{"compound": "ordered W0.5Mo0.5O3", "space_group": "Pmm2, no. 25", "method": "PBEsol", "unit cell volume (8 atoms) [Å³]": 111.5, "volume per atom [Å³]": 13.93}
{"compound": "zinc-blende SiC", "method": "MACE-MPA-0 (machine-learned potential)", "unit-cell volume [Å³]": 84.40, "number of atoms in the cell": 8, "volume per atom [Å³]": 10.55}
{"compound": "Ti6InSn", "space_group": "P-6m2", "method": "PBEsol", "cell volume [Å³]": 139.2, "number of formula units Z": 1, "volume per atom [Å³]": 17.40}
{"compound": "IrAl2", "space_group": "P4/mmm, no. 123", "method": "LDA", "volume of the conventional unit cell [Å³]": 49.45, "number of formula units Z": 1, "volume per atom [Å³]": 16.48}